Task: estimate the DFT (r2SCAN) result for Cs2PtSb2 (No. 63).
Answer: non-SOC r2SCAN band gap 0.93 eV

Task: estimate the r2SCAN+rVV10 result for C10H11Cl2NO2 (No. 7).
Answer: compression modulus 12 GPa

Task: estimate the r2SCAN+rVV10 result for Ag(111) on ZnF2(110) (rutile structure) (remark: this method failed a lab check: a work of adhesion's change between two substrates).
Answer: ideal work of separation (W_sep) 0.62 J/m^2, min(W_sep, 2γ_metal) 0.62 J/m^2 and Young contact angle θ_Y 120 deg

Q: What does hybrid DFT (HSE06) give for Na2OsNbO6 (No. 14)?
A: The magnetic moment per atom is 0.00 Bohr magnetons per atom.

Q: What does r2SCAN with HSE06 band edges give for vanadium replacing Zr in tetragonal zirconia (remark: further charges may be stable)?
A: The unpaired electron number in the q = +1 state is 0.00, the unpaired electron number in the q = 0 state is 1, the unpaired electron number in the q = -1 state is 2 and the unpaired electron number in the q = -2 state is 3.

Task: estimate the DFT (r2SCAN) result for Na2ZnSiO4 (Pc) (remark: without LO-TO splitting).
Answer: ω_max(Γ) 959 cm-1

Q: What does DFT (r2SCAN) give for Ti5NbMn6 (No. 71)?
A: The unscreened plasma frequency is 4.83 eV, the rms Fermi velocity ⟨v_F²⟩^(1/2) is 4.02 ×10⁵ m/s, the ρ·λ is 9.29 ×10⁻¹⁶ Ω m², the minimum unscreened plasma frequency is 4.53 eV, the largest principal plasma frequency is 5.25 eV and the resistivity × MFP along the best axis is 7.64 ×10⁻¹⁶ Ω m².

Task: estimate the DFT (r2SCAN) result for SrCuO2 (No. 63).
Answer: Δa/a (%) per 1% ΔV/V 0.64, axial strain ε_b (%) at a volume strain of 1% 0.11 and per cent change in c-axis length for a unit-cell volume change of 1 per cent 0.24

Q: What does DFT (r2SCAN) give for K3Ta4N8 (P-4)?
A: The atomic volume is 20.0 Å³ per atom.

Q: What does DFT (r2SCAN) give for the (10-11) face of CuGePSe (No. 160) (terminated by a half-occupied layer of Cu, with Se beneath and, on the other side, terminated by a half-occupied layer of Cu, with P beneath)?
A: The mean surface excess energy per unit area is 0.75 J/m^2 and the average isotropic surface stress (positive = tensile) is 1.0 N/m.

Q: What does DFT (r2SCAN) give for AlSiP (No. 160) (at 300 K)?
A: The a-axis lattice thermal conductivity is 90 W/(m·K), the LTC along the b-axis is 90 W/(m·K) and the phonon thermal conductivity parallel to c is 69 W/(m·K).

Task: estimate the DFT-PBEsol result for calcium orthostannate (No. 139) (remark: without LO-TO splitting).
Answer: ω_max(Γ) 758 cm-1

Task: estimate the DFT (r2SCAN) result for largely disordered Ca3Nb/Al2O3, interfacial oxygen 4.5 nm⁻² (remark: a learned potential made the glass).
Answer: vacuum work function of the separated metal slab 2.859 eV

Q: What does DFT (r2SCAN) give for Au4InGaBi2 (P2/m)?
A: The unscreened intraband plasma energy is 7.82 eV, the smallest principal value of unscreened ħω_p is 7.31 eV, the energy of the lowest plasmon mode is 9.49 eV, the Q_LSP (−ε′/ε″) at 633 nm is 1.5, the total solar absorptance of an opaque surface is 18 % and the T_lum (film thickness 10 nm) is 22 %.

Task: estimate the DFT (r2SCAN) result for Zr3TiO (Pm-3m).
Answer: elongation of the Wulff shape 1, flatness of the crystal's equilibrium form 1, Wulff area fraction of the main facet family 41 %, area-weighted mean surface energy from the Wulff construction 1.78 J/m^2, E_form (5 nm NP) -0.904 eV/atom and sphericity of the equilibrium crystal shape 0.94

Q: What does DFT (r2SCAN) give for Ca5Si2N6 (No. 12)?
A: The formation enthalpy is -1.35 eV/atom.